## Rb₂CeNpS₆ (space group Fm3̄m)
r2SCAN+rVV10 results
NN Np–S separation: 2.52 Å
NN Ce–S separation: 2.68 Å
NN Rb–S separation: 3.68 Å

## LaMg₆Zn₂ (space group P4/mmm), (001) face
r2SCAN meta-GGA results
remark: on the first side of (001), nearest to Mg
dissociative adsorption barrier of gas-phase H₂ (r2SCAN): 0.78 eV
E_TS for H₂ dissociation in r2SCAN: 0.78 eV